RbNpAu2Sb2 (space group P-3m1, No. 164) by r2SCAN+rVV10 -> atomic volume 29.2 A^3/atom
Ag5TeO4 (space group C2/m) by r2SCAN meta-GGA -> lightness (L*) 59, a* value 12, colour coordinate b* 11, chroma C* 16
C18H16N2PtS2 (space group Cc, No. 9) by r2SCAN+rVV10 -> hull distance 174 meV per atom, cohesive energy E_c 5.10 eV/atom, volumetric mass density 2.19 g/cm3, formation enthalpy with spin-orbit coupling -0.023 eV/atom
PtTe2S6 (space group C2/m, No. 12) by r2SCAN+rVV10 -> shear modulus 10.4 GPa, elastic modulus (E) 27.5 GPa, Poisson's ratio 0.33, volumetric mass density 4.96 g/cm3, hydrostatic bulk modulus 20.1 GPa, universal anisotropy index A^U 5.3
MnIr3 (space group P6_3/mmc, No. 194) by r2SCAN meta-GGA -> average Bader volume of Mn 8.9 Å³, average Bader volume of Ir 15.5 Å³
TaZr2Ru4Ge2Si2 (space group Immm) by HSE06 hybrid DFT -> calculated band-gap energy 0.00 eV
Ag3Au2Bi2 (space group C2/m) by r2SCAN meta-GGA -> Fermi-level density of states 0.32 per eV per atom
rutile TiO2 (space group P42/mnm), interstitial Al by r2SCAN meta-GGA (remark: may include the filling of a band) -> E_bind (single Al interstitial) 1.81 eV, single-Al insertion potential 0.60 V